Computed values

Calculations on rhombohedral InAg$_4$Y$_3$S$_8$ (space group R-3m, #166) with r²SCAN+rVV10 yield an EFG V$_{zz}$ (Y) of 2.79 ×10²¹ V/m², an Y-site field-gradient asymmetry parameter of 0.34, an EFG V$_{zz}$ (In) of 0.70 ×10²¹ V/m², an In-site field-gradient asymmetry parameter of 0.39, an absolute value of the nuclear quadrupole coupling constant of indium of 13.0 MHz and a position of the highest-frequency peak in the indium NQR spectrum of 2.14 MHz.